Within r2SCAN, Al$_{10}$Ba$_3$O$_{20}$Ti (space group C2/m) (calculated at 300 K) is found to have a median mean free path (MFP) of heat-conducting phonons of 60 nm, a median phonon group velocity (heat-carrying modes) of 3.2 km s⁻¹ and a median phonon lifetime (heat-carrying modes) of 18 ps.

Sc$_5$Si$_3$ (space group P6$_3$/mcm) (calculated at 600 K) was studied in r2SCAN, where its median mean free path (MFP) of heat-conducting phonons equals 20 nm, its median phonon group velocity (heat-carrying modes) equals 4.4 km s⁻¹ and its median phonon lifetime (heat-carrying modes) equals 3.9 ps.

Within r2SCAN, AlVO4 (space group Cmcm) (at 300 K) is found to have a median mean free path (MFP) of heat-conducting phonons of 46 nm, a median phonon group velocity (heat-carrying modes) of 4.2 km s⁻¹ and a median phonon lifetime (heat-carrying modes) of 10 ps.

Within r2SCAN, strontium hafnate (SrHfO$_3$) (space group R$\bar{3}$) (calculated at 600 K) is found to have a median mean free path (MFP) of heat-conducting phonons of 31 nm, a median phonon group velocity (heat-carrying modes) of 2.8 km s⁻¹ and a median phonon lifetime (heat-carrying modes) of 9.6 ps.

Ca2RuO4 (space group Pbca) (at 600 K) was studied in r2SCAN, where its median mean free path (MFP) of heat-conducting phonons equals 14 nm, its median phonon group velocity (heat-carrying modes) equals 3.3 km s⁻¹ and its median phonon lifetime (heat-carrying modes) equals 3.6 ps.

Within r2SCAN, Cu$_2$La$_2$O$_5$ (space group C2/m) (calculated at 600 K) is found to have a median mean free path (MFP) of heat-conducting phonons of 13 nm, a median phonon group velocity (heat-carrying modes) of 2.8 km s⁻¹ and a median phonon lifetime (heat-carrying modes) of 4.1 ps.

MnRhTiS4 (space group Cm) (at 300 K) was studied in r2SCAN, where its median mean free path (MFP) of heat-conducting phonons equals 15 nm, its median phonon group velocity (heat-carrying modes) equals 2.8 km s⁻¹ and its median phonon lifetime (heat-carrying modes) equals 5.0 ps.

α-cristobalite germania (calculated at 300 K) was studied in r2SCAN, where its median mean free path (MFP) of heat-conducting phonons equals 16 nm, its median phonon group velocity (heat-carrying modes) equals 2.8 km s⁻¹ and its median phonon lifetime (heat-carrying modes) equals 6.4 ps.

yttrium fluoride (YF$_3$) (space group Cmcm) (calculated at 600 K) was studied in r2SCAN, where its median mean free path (MFP) of heat-conducting phonons equals 4.4 nm, its median phonon group velocity (heat-carrying modes) equals 3.1 km s⁻¹ and its median phonon lifetime (heat-carrying modes) equals 1.3 ps.

Within r2SCAN, AgMgO$_7$P$_2$ (space group C2) (calculated at 600 K) is found to have a median mean free path (MFP) of heat-conducting phonons of 5.5 nm, a median phonon group velocity (heat-carrying modes) of 3.2 km s⁻¹ and a median phonon lifetime (heat-carrying modes) of 1.7 ps.

Within r2SCAN, ZrRhSb (space group F-43m) (at 600 K) is found to have a median mean free path (MFP) of heat-conducting phonons of 29 nm, a median phonon group velocity (heat-carrying modes) of 2.7 km s⁻¹ and a median phonon lifetime (heat-carrying modes) of 8.4 ps.